Crystal  Symmetry  Case  Functional  Remark  Result
BaFe2O4  Cmc21  -  r2SCAN+U  -  spontaneous electric polarisation (P_s) 81.0 μC/cm2; upper bound on the polarization switching barrier 104 meV/atom; upper bound to the double-well depth of the polar distortion 104 meV/atom; upper limit on the intrinsic ferroelectric switching field E_sw 50.2 MV/cm; energy difference ΔE (non-polar reference minus polar structure) 104 meV/atom
monoclinic CaMg8Cu4  #12  neutral missing Cu atom, 26 atoms/cell  DFT-r2SCAN  -  average outward displacement of the defect's nearest neighbors 0.033 Å; maximum host-atom displacement Δr_max 0.110 Å
tetragonal SmTiGe  #139  (0 0 1) face  DFT-r2SCAN  -  WF 2.31 eV
monoclinic Cs8At3Cl4  #12  -  r2SCAN+rVV10  -  total spin moment M_spin with spin–orbit coupling (SOC) 0.93 μB per formula unit
orthorhombic VW2Al  #40  -  DFT-r2SCAN  -  distance between the nearest vanadium and tungsten atoms 2.44 Å; shortest W–W bond length 2.49 Å; distance between the nearest vanadium and aluminum atoms 2.69 Å
In0.625Ga0.375As0.9375P0.0625/AlxGa1−xSb (x = 0.4375) heterojunction grown on GaSb(001)  -  -  HSE06 with spin–orbit coupling  -  CBO (Al0.4375Ga0.5625Sb relative to In0.625Ga0.375As0.9375P0.0625) 1.18 eV; VBO (In0.625Ga0.375As0.9375P0.0625 relative to Al0.4375Ga0.5625Sb) -0.242 eV; calculated E_g(In0.625Ga0.375As0.9375P0.0625) 0.180 eV; calculated E_g(Al0.4375Ga0.5625Sb) 1.12 eV
tetragonal SrInSn2  #123  -  DFT-r2SCAN  -  ω_p 6.29 eV; v_F,rms 9.92 ×10⁵ m/s; interconnect figure of merit ρλ 13.0 ×10⁻¹⁶ Ω m²; ω_p,min 3.40 eV; largest principal plasma frequency 7.32 eV; electrical resistivity times electron mean free path (ρ·λ) for transport along the best axis 9.92 ×10⁻¹⁶ Ω m²
orthorhombic AgPtPS2  #36  -  DFT-r2SCAN  -  ratio of bulk to shear moduli (K/G) 3.20; P-wave velocity V_P 4.65 km s⁻¹; shear wave velocity 2.18 km s⁻¹; average acoustic velocity 2.46 km s⁻¹; Debye characteristic temperature 277 K; minimal lattice thermal conductivity (k_min) 0.72 W/(m·K)
YWN3  C2/c  interstitial N  r2SCAN with HSE06 band edges  further charges may be stable  emission FWHM at 300 K for hole capture in charge state -1 0.58 eV
non-crystalline InGeSe (atomic ratio In:Ge:Se = 5:38:57)  -  -  r2SCAN with HSE06's shift  a learned potential made the glass; this method failed a lab check: Tauc gap, between like materials  calculated Tauc band gap 1.21 eV
TaMoCo  Ima2  -  DFT-r2SCAN  -  electron occupation of the 5d subshell per tantalum atom 4.0; mean energy of the filled tantalum 5d states measured from the Fermi level -2.48 eV; electron occupation of the 4d subshell per molybdenum atom 5.3; mean energy of the filled molybdenum 4d states measured from the Fermi level -2.41 eV; electron occupation of the 3d subshell per cobalt atom 7.8; mean energy of the filled cobalt 3d states measured from the Fermi level -2.34 eV
trigonal MoN  #156  In on the Mo site, on 1 of 18 sublattice sites  r2SCAN-L  doubtful: it includes the strain energy of another functional's geometry  substitution energy 2.28 eV
Sc2OS2  P4/nmm  -  DFT-r2SCAN  doubtful: it includes the strain energy of another functional's geometry  formation energy per atom -2.67 eV atom⁻¹
orthorhombic BaNb2O6  #55  -  DFT-PBEsol  -  electron effective mass 0.92 mₑ
monoclinic ZnPaCl6  #12  -  r2SCAN+rVV10  -  formation energy per atom -1.90 eV atom⁻¹
Sr4TaNb3O14  Amm2  -  DFT-PBEsol  -  formation energy per atom -3.08 eV atom⁻¹
double perovskite Nd2CoMnO6  -  temperature: 300 K  r2SCAN+U  -  phonon frequency at 50% of cumulative κ_lat (grain size 100 nm) 71 cm^-1; phonon frequency at 90% of cumulative κ_lat (grain size 100 nm) 242 cm^-1
non-crystalline Hf16.1Al10.5Si8.4O64.9  -  -  r2SCAN+rVV10  a learned potential made the glass; this method failed its lab check; its conductivities tend to be low  Allen–Feldman thermal conductivity κ_AF at T = 100 K 0.345 W/(m·K); Allen–Feldman thermal conductivity κ_AF at T = 150 K 0.494 W/(m·K); Allen–Feldman thermal conductivity κ_AF at T = 200 K 0.611 W/(m·K); Allen–Feldman thermal conductivity κ_AF at T = 250 K 0.699 W/(m·K); Allen–Feldman thermal conductivity κ_AF at T = 400 K 0.850 W/(m·K); Allen–Feldman thermal conductivity κ_AF at T = 500 K 0.900 W/(m·K)
trigonal Ru3Co6Cu5  #156  Rh on the Co site (site 5 of 6), 5.56% Rh doping  DFT-PBEsol  doubtful  near-Fermi-level density of states (DOS, window half-width ≈ 0.4 eV) 0.965 states/eV per atom; spin polarization near the Fermi level -23.08 %; largest on-site spin moment 1.655 μB
hexagonal SrIn2P2  #194  -  r2SCANh  -  calculated direct band gap 1.17 eV; calculated fundamental gap including spin–orbit effects 1.17 eV; density 4.80 g/cc; energy relative to competing phases -73 meV/atom
hexagonal BaSrReN3  #194  -  r2SCAN shifted to the HSE06 gap  -  RI (long-wavelength limit) 2.22; clamped-ion dielectric permittivity ε(∞) 4.92; RI at 589 nm 2.31; optical anisotropy Δn in the long-wavelength limit 0.093; Δn(589 nm) 0.080; constringence 19
W2AlGe3  P4mm  -  DFT-r2SCAN  -  compression modulus 190 GPa
monoclinic Na2Mn2SnS6  #12  -  DFT-r2SCAN  -  site-averaged Mn spin moment (incl. induced contributions) 3.94 μB
SnSe2/GaSe van der Waals heterostructure  -  -  r2SCAN+rVV10 with HSE06 band edges  -  CBO (SnSe2 relative to GaSe) -1.67 eV